Formula  Space group  Case  Theory  Tunnelling current at a reverse bias of 0.3 V [log₁₀ of A/cm²]  Zero-bias tunneling resistance [log₁₀ of Ω cm²]  J$_{peak}$ (forward tunnelling) [log₁₀ of A/cm²]
In$_{2}$SeS  #160  donors: 5, acceptors: 5, bias: 0.3  Kwant, on bands from HSE06 with spin-orbit coupling  5  -4.8  3.1